Formula, Symmetry, System, Method, γ [mJ/(mol K²)]
Co1 Cu1 Ru2 Ti4, "Amm2, No. 38", -, PBEsol+DMFT, 17.064
RhCuTe4, P2/m, -, PBEsol+DMFT, 4.890
Dy1 Ru2 Si2, "I4/mmm, No. 139", -, PBEsol+DMFT, 5.650
Co2 Mo1 Pt1, "I4̄m2, No. 119", "(100)-oriented surface, t_film = 5.5 Å", PBEsol+DMFT, 61.68
Ti4AlGaO2, P-3m1, 2 + 2 superlattice, PBEsol+DMFT, 15.528
TaNiCo4, F-43m, -, PBEsol+DMFT, 69.60
As2 Co4 Hf1, "P4₂/mnm, No. 136", "(100)-oriented surface, t_film = 10.4 Å", PBEsol+DMFT, 67.970
NiPtAuZn, P4/mmm, 2 + 2 superlattice, PBEsol+DMFT, 19.140